| compound | symmetry | functional | elastic stiffness c13 [GPa] | elastic stiffness c33 [GPa] | elastic stiffness c44 [GPa] | largest single-site spin moment (m_max) [μB] | Poisson's ratio (Voigt–Reuss–Hill average) | longitudinal sound velocity v_l (polycrystalline) [km s⁻¹] |
|---|---|---|---|---|---|---|---|---|
| Mn2Ni3Ge | P63/mmc | DFT-r2SCAN | 97.93 | 320.0 | 54.97 | 4.017 | 0.292 | 5.730 |